## ZrWMo2S8 in P-6m2, No. 187, Cr dopant on a Mo site, 1 in every 6 substituted
r2SCAN+rVV10 results
density of states within about 0.4 eV of the Fermi energy: 0.144 states/eV per atom

## Ti4AlC3 in P63/mmc, Hf substituting for Ti (3-fold site), 12.5% Hf
HISS results
density of states within about 0.4 eV of the Fermi energy: 0.187 states/eV per atom

## Hf2ZrTaS8 in P2/m, Bi substituting for Hf (site 1 of 2), 1 in 4
rev-vdW-DF2 results
density of states within about 0.4 eV of the Fermi energy: 0.346 states/eV per atom

## MgRh6SiAs3 in P-6m2, No. 187, neutral Si-on-As antisite defect, supercell of 33 atoms
SG4 results
density of states within about 0.4 eV of the Fermi energy: 0.454 states/eV per atom